First-principles data

## Nb₂Rh₄ZnHg (#65)
r2SCAN results
unit-cell volume: 244.4 Å³
number of formula units Z: 2

## Ba₂PbSe₄ (#139)
r2SCAN results
volume of the unit cell (14 atoms): 477.1 Å³

## ScLiGa2 (R-3m)
PET-MAD-S 1.6 (machine-learned potential) results
unit-cell volume (hexagonal axes): 211.2 Å³
number of atoms in the cell: 12
volume per atom: 17.60 Å³

## Na8Ba3SrMg4(PO4)8 (P-3)
r2SCAN results
cell volume V: 669.8 Å³
number of atoms in the cell: 56

## As3Se3O2 (I4/mmm)
rev-vdW-DF2 results
cell volume: 582.0 Å³
number of atoms in the cell: 32

## Cu₂InAlO₄ (#12)
LDA results
conventional cell volume: 181.9 Å³
number of formula units Z: 2

## ZrTi₅Ga₂C₂ (#38)
r2SCAN results
unit cell volume: 293.3 Å³
number of atoms in the cell: 20

## Mg₃Al₂Ge₃As₈ (#217)
PBEsol results
unit cell volume (64 atoms): 1560 Å³
volume per atom: 24.38 Å³

## InGaYP₃ (#186)
PET-MAD-S 1.6 (machine-learned potential) results
unit cell volume: 308.5 Å³
number of formula units Z: 2
volume per atom: 25.71 Å³

## ScInCrF₆ (#5)
PBEsol results
unit cell volume (Z = 2): 315.5 Å³
volume per atom: 17.53 Å³

## ZrCo₆Si₅Ge (#183)
PET-OMat-S (machine-learned potential) results
cell volume: 159.1 Å³
number of formula units Z: 1

## AgCuAl₂Te₄ (#82)
r2SCAN results
unit cell volume (16 atoms): 463.7 Å³
volume per atom: 28.98 Å³

## Pb₂Hg₃Zn₃S₈ (#156)
PET-OMAD-S (machine-learned potential) results
unit cell volume: 393.6 Å³
number of formula units Z: 1

## Zr3SSe3Te2 (P3m1)
BEEF-vdW results
unit cell volume (9 atoms): 261.8 Å³

## B1 ZnS
PBEsol results
cell volume V: 126.6 Å³
number of formula units Z: 4

## BaCaZn₄O₆ (#12)
MACE-MPA-0 (machine-learned potential) results
unit cell volume: 314.6 Å³
number of atoms in the cell: 24

## tetragonal GeO₂
r2SCAN results
volume of the conventional unit cell: 55.83 Å³
number of atoms in the cell: 6

## MgZn₅SeTe₅ (#156)
PBEsol results
unit cell volume (Z = 1): 332.3 Å³

## TiV₂Pt₆ (#71)
r2SCAN results
conventional cell volume (18 atoms): 266.0 Å³
volume per atom: 14.78 Å³

## Sr₃LuFeO₆ (#167)
PBE+U results
volume of the conventional unit cell (hexagonal axes, Z = 6): 954.4 Å³

## Sn₃Si₃C₄Ge₂ (#8)
PBEsol results
volume of the unit cell: 385.7 Å³
number of formula units Z: 2

## Mg2AgO6Br (R3)
r2SCAN results
unit-cell volume (hexagonal axes, 30 atoms): 338.7 Å³
volume per atom: 11.29 Å³

## PdSn₄ (#68)
r2SCAN results
conventional cell volume (20 atoms): 482.8 Å³

## InGa₄P₅ (#119)
PBEsol results
unit cell volume: 422.0 Å³
number of atoms in the cell: 20

## Na₂SO₃ (#147)
RPBE results
volume of the unit cell: 177.6 Å³
number of atoms in the cell: 12
volume per atom: 14.80 Å³

## Ca₂AsI (#166)
LDA results
unit cell volume (hexagonal axes, 12 atoms): 342.9 Å³

## InAl₂Sb₃ (#44)
PBE results
unit cell volume (Z = 2): 384.7 Å³
volume per atom: 32.06 Å³

## CoNiCuIn (#47)
PBEsol results
volume of the conventional unit cell (Z = 1): 51.09 Å³

## ScGeS (#129)
PBEsol results
unit cell volume (6 atoms): 105.4 Å³

## Lu₄S (#166)
HSE06 results
cell volume V (hexagonal axes, Z = 3): 405.4 Å³

## W₃F₁₆ (#2)
r2SCAN+rVV10 results
unit cell volume (Z = 1): 255.0 Å³

## Ba₂AuN (#166)
PBEsol results
cell volume V (hexagonal axes, Z = 3): 325.6 Å³